DFT results

Task: estimate the r²SCAN result for Ni4ThP2 (P42/mnm).
Answer: computed band gap E_g 0.00 eV

Task: estimate the PET-OMat-S (machine-learned potential) result for antifluorite dimagnesium silicide (under uniaxial strain of -3% in the [001] direction).
Answer: energy difference ΔE with respect to the unstrained lattice 6.788 meV atom⁻¹ and tension-positive uniaxial stress -3.321 GPa

Q: What does r²SCAN give for PdNa4F2 (I4/mmm)?
A: The ΔE_f is -1.63 eV/atom.

Task: estimate the r²SCAN result for BaSc2OF6 (P4/mbm).
Answer: net magnetization 0.00 μ_B/atom